{"formula": "CsSiSe₃", "sg": "P1̄, triclinic", "xc": "BLYP", "calculated lowest direct band-gap energy E_dir [eV]": 1.700}
{"formula": "Rb₃TaCO₈", "sg": "Cm, monoclinic", "xc": "DFT-r2SCAN", "calculated lowest direct band-gap energy E_dir [eV]": 4.042}
{"formula": "monoclinic gallium sesquisulfide", "sg": "Cc, monoclinic", "case": "at 4 GPa", "xc": "DFT-PBEsol", "calculated lowest direct band-gap energy E_dir [eV]": 1.901, "expt.": "Ga2S3 (Cc) at ambient pressure: band gap 3.2 eV"}
{"formula": "Ti₂RuNiSb₂", "sg": "I4̄2d, tetragonal", "xc": "DFT-PBEsol", "calculated lowest direct band-gap energy E_dir [eV]": 0.632}
{"formula": "Al₂In₂PAsSb₂", "sg": "Fmm2, orthorhombic", "case": "-1% uniaxial strain along [100]", "xc": "DFT-HSE06", "calculated lowest direct band-gap energy E_dir [eV]": 0.806, "E(ε) − E(0) [meV/atom]": 0.782, "uniaxial stress σ (positive in tension) [GPa]": -0.899}
{"formula": "layered perovskite strontium pyroniobate", "sg": "Cmc2₁, orthorhombic", "case": "-3% uniaxial strain along [100]", "xc": "DFT-PBEsol", "calculated lowest direct band-gap energy E_dir [eV]": 3.107, "expt.": "unstrained Sr2Nb2O7 (layered perovskite, Cmc21): band gap 3.9 eV"}
{"formula": "CoAsTe", "sg": "P213", "case": "(001) surface, 8.9 Å film", "xc": "DFT-r2SCAN", "calculated lowest direct band-gap energy E_dir [eV]": 0.343}
{"formula": "Po₂Bi₂S", "sg": "R3̄m, rhombohedral", "case": "sheet, 1 layer", "xc": "SG4", "calculated lowest direct band-gap energy E_dir [eV]": 0.706}